First-principles data

Crystal & Space group & Functional & Result \\
\hline
tetragonal Fe$_{2}$Pt & #141 & r2SCAN & unit-cell volume (24 atoms) 321.1 Å³ \\
vacancy-ordered double perovskite potassium hexachlorotitanate & - & r2SCAN & unit cell volume 939.2 Å³; number of atoms in the cell 36 \\
orthorhombic Ag$_{2}$S$_{3}$ & #43 & r2SCAN+D4 & unit-cell volume 904.8 Å³; number of formula units Z 8 \\
orthorhombic ordered WSi$_{1.75}$Ge$_{0.25}$ & #44 & vdW-DF3-opt1 & cell volume V (24 atoms) 330.6 Å³ \\